Compound; Space group; Functional; Result
MoHC2O3Cl6; P-1; r2SCAN+U+rVV10; "electrons per atom (filled shells, O 2p) 4.4; band centre from the valence band top (filled shells, O 2p) -4.14 eV; electrons per atom (filled shells, Cl 3p) 5.2; band centre from the valence band top (filled shells, Cl 3p) -2.11 eV"
Au5GeBi2; Cm; r2SCAN; "quadrupole coupling size (Bi) 185 MHz; highest NQR line (Bi) 30.2 MHz"